r2SCAN+rVV10 with HSE06 band edges gives interstitial S in Ge4Se3S in P-1 (remark: further charges may be stable) a 0–0 transition energy for electron capture starting from charge state +2 of 1.06 eV and a mean phonon energy ħω for electron capture at q = +2 of 11 meV.
r2SCAN with HSE06 band edges predicts that a nitrogen antisite on the silicon site (N_Si) in beta-Si3N4 in P63/m, no. 176 has a 0–0 transition energy for electron capture starting from charge state -1 of 2.94 eV and a Franck–Condon relaxation energy on electron trapping by the -1 charge state of 2.75 eV.
r2SCAN+rVV10 with HSE06 band edges predicts that O on Bi's site in Ba2MgBi2 in Cmc21 (site 4a at 0 0.17 0.73) has a 0–0 transition energy for electron capture starting from charge state +1 of 0.50 eV and a Franck–Condon relaxation energy on electron trapping by the +1 charge state of 0.49 eV.
HSE gives a native oxygen interstitial (O_i) in Bi2SrO4 in C2/m, no. 12 a zero-phonon line for hole capture in charge state -1 of 2.04 eV, a Franck–Condon shift for hole capture at charge -1 of 1.07 eV, a mean energy of the phonons coupled to hole capture by a centre of charge -1 of 54 meV, a lower bound on the Huang–Rhys factor S for hole capture in charge state -1 of 20.0, a classical hole capture barrier from the configuration coordinate diagram (initial charge -1) of 0.22 eV and an emission peak energy for radiative hole capture in charge state -1 of 0.96 eV.
r2SCAN with HSE06 band edges gives a substitutional magnesium impurity at the yttrium site (Mg_Y) in WY2O6 in P212121, no. 19 (site 4a at 0.02 0.1 0.47) a 0–0 transition energy for electron capture starting from charge state 0 of 3.66 eV, a Franck–Condon relaxation energy on electron trapping by the 0 charge state of 1.32 eV, a mean phonon energy ħω for electron capture at q = 0 of 49 meV, a lower limit on the Huang–Rhys factor for electron capture by a center of charge 0 of 27.0, a classical barrier for nonradiative electron capture in the 0 charge state of 1.05 eV and a peak photon energy emitted if electron capture by the 0 charge state is radiative of 2.35 eV.
r2SCAN with HSE06 band edges predicts that a substitutional yttrium impurity at the barium site (Y_Ba) in W2Ba3O9 in R-3c, no. 167 (remark: further charges may be stable) has a zero-phonon line for hole capture in charge state -1 of 3.84 eV.
HSE predicts that a substitutional tungsten impurity at the tantalum site (W_Ta) in B-Ta2O5 has a zero-phonon line for hole capture in charge state 0 of 3.52 eV, a Franck–Condon shift for hole capture at charge 0 of 0.95 eV, a mean energy of the phonons coupled to hole capture by a centre of charge 0 of 92 meV, a lower bound on the Huang–Rhys factor S for hole capture in charge state 0 of 10.2, a classical hole capture barrier from the configuration coordinate diagram (initial charge 0) of 1.75 eV and an emission peak energy for radiative hole capture in charge state 0 of 2.57 eV.
r2SCAN with HSE06 band edges gives a boron vacancy (V_B) in LiNaB2N2H10 in P-1, no. 2 (site 2i at 0.36 0.69 0.7) a zero-phonon line for hole capture in charge state -1 of 3.70 eV, a Franck–Condon shift for hole capture at charge -1 of 2.53 eV, an emission peak energy for radiative hole capture in charge state -1 of 1.17 eV and an emission bandwidth at room temperature for hole capture by a center of charge -1 of 0.99 eV.